Within r2SCAN+U, Ba2TiO4 [P21/c] is found to have a unit-cell volume of 499.0 Å³ and a number of formula units Z of 4.
PdAuIn4 [P4/mmm] was studied in HSEsol, where its cell volume V equals 131.6 Å³ and its number of atoms in the cell equals 6.
Li2GeS3 [Imm2, No. 44] was studied in HSE06 hybrid DFT, where its volume of the unit cell equals 241.7 Å³, its number of formula units Z equals 2 and its volume per atom equals 20.15 Å³.
La5GdN6 [P1, No. 1] was studied in r2SCAN meta-GGA, where its unit cell volume equals 218.5 Å³, its number of formula units Z equals 1 and its volume per atom equals 18.21 Å³.